Calculations on ordered PbSnSTe₀.₇₅Se₀.₂₅ (Cm, monoclinic) with HSE06 (remark: doubtful: it includes the strain energy of another functional's geometry) yield a mixing enthalpy with respect to R-3m PbSnSSe and R-3m PbSnSTe of -3.755 meV per atom.